| Compound | Space group | Method | Remark | Result |
|---|---|---|---|---|
| Ba2LaRuO6 | No. 148 | HISS | not the ground state | unit cell volume (hexagonal axes, Z = 3) 461.6 Å³; volume per atom 15.39 Å³ |
| C5Ge3Si2 | No. 160 | SevenNet-0 (machine-learned potential) | - | unit-cell volume (hexagonal axes) 350.5 Å³; number of formula units Z 3 |
| Y3RhPt2GaSn2 | No. 38 | r2SCAN | - | volume of the conventional unit cell 372.4 Å³; number of atoms in the cell 18 |
| CuIn3P2S2 | No. 115 | PBEsol | - | volume of the unit cell (Z = 1) 183.8 Å³ |
| K2BaSnI6 | No. 146 | PET-OMat-S+D3(BJ) (machine-learned potential) | - | unit cell volume (hexagonal axes) 1424 Å³; number of formula units Z 3 |
| Ag3Zn3In | No. 176 | r2SCAN | - | cell volume (Z = 2) 232.7 Å³; volume per atom 16.62 Å³ |
| BaMnTeO6 | P312 | r2SCAN | - | cell volume (9 atoms) 131.4 Å³ |
| CrVO4-type vanadium(III) orthophosphate | - | r2SCAN+U | - | unit-cell volume (Z = 4) 258.2 Å³; volume per atom 10.76 Å³ |